Simulation summary

Crystal; Space group; Case; Theory; Result
Ta4C3; C2/m; -; Eliashberg theory (on r²SCAN's linear response, with PBEsol's spin-orbit correction); "product of λ and the phonons' mean square energy in r2SCAN, with any correction for spin-orbit coupling 791 meV²; logarithmic mean energy of the phonons that couple in r2SCAN, with any correction for spin-orbit coupling 23.2 meV"
CeMnSi2; Cmcm; (010) surface plane, terminated by Si over Ce; DFT (r2SCAN); "moment within spheres of topmost atoms (Ce) 0.70 μB; moment within spheres of topmost atoms (Mn) 3.48 μB"
21R-SiC; R3m; at a temperature of 600 K; DFT (r2SCAN); "frequency below which heat is carried in 100 nm grains (50%) 295 cm-1; frequency below which heat is carried in 100 nm grains (90%) 479 cm-1"
ordered Ta4.5Nb0.5Se0.5S1.5; P4mm; -; r²SCAN+rVV10; resistivity times mean free path along worst axis 54.8 ×10⁻¹⁶ Ω m²